DFT results

Cs3Sb2Br9 in #164
functional: PBE
cell volume (14 atoms): 573.0 Å³
volume per atom: 40.93 Å³